Computed values

crystal; symmetry; case; functional; remark; result
SnRuSc; P4/nmm, #129; -; r²SCAN; -; maximum ρλ over the transport axes 29.4 ×10⁻¹⁶ Ω m²
SnRuCoMn; F-43m, #216; -; r²SCAN; -; "tin 5s occupation number per atom 1.3; centre of gravity of the occupied Sn 5s states with respect to the Fermi energy -8.79 eV; tin 5p occupation number per atom 3.0; centre of gravity of the occupied Sn 5p states with respect to the Fermi energy -4.24 eV"
Ge₅As₂Te₈; P-3m1, #164; -; r²SCAN+rVV10; -; "percent a-axis strain at 1% volumetric strain 0.22; Δc/c (%) per 1% ΔV/V 0.56"
BaNbSbO6; P-31c; F on O's site, in the growth that favours it most; r²SCAN with HSE06 band edges; -; energy of defect formation with the Fermi level at the gap centre -0.30 eV
InTl₃O₃; P2₁/m, #11; -; r²SCAN+rVV10 shifted to the HSE06 gap; -; "absorption threshold for vertical transitions at α = 10 μm⁻¹ 2.38 eV; coefficient of direct absorption for 589 nm light 1.6 per μm"
In₂Ir₄Nb₃Sb₃; P-43m, #215; -; r²SCAN+rVV10; -; average volume per atom 20 A^3/atom
PdHg(110)/Sb₂Se₃(100); -; -; r²SCAN+rVV10; this method failed a lab check: work of separation; W_sep 0.63 J m⁻²
Mg₃N₂; Ia-3, #206; N monovacancy, 8a site at (0, 0, 0); r²SCAN with HSE06 band edges; -; emission linewidth at room temperature for electron capture by the +2 charge state 0.46 eV